With r2SCAN meta-GGA, we obtain for orthorhombic ScTaIr2Sb2 [Pmn2_1] a 3d orbital population per Sc atom (occupied states) of 1.9, a normalized first moment of the occupied Sc 3d projected density of states about the VBM of -2.17 eV, a 5d orbital population per Ta atom (occupied states) of 3.9, a normalized first moment of the occupied Ta 5d projected density of states about the VBM of -2.95 eV, a 5d orbital population per Ir atom (occupied states) of 8.1 and a normalized first moment of the occupied Ir 5d projected density of states about the VBM of -3.33 eV.